Calculated properties

Within r2SCAN, BaSrMg₆ intermetallic in Amm2 is found to have a reflectivity at 450 nm of 67 %, a reflectivity at 550 nm of 68 %, a reflectivity at 633 nm of 79 % and a reflectivity at 650 nm of 79 %.